chalcopyrite CuBSe2 by hybrid DFT (HSE06) -> calculated least direct gap 2.39 eV, calculated band gap with spin-orbit coupling 2.35 eV
orthorhombic Ta4Ga2C [Pbam, no. 55] by DFT (r2SCAN) -> elastic constant (C44) 111 GPa, elastic constant (C55) 132 GPa, elastic constant (C66) 149 GPa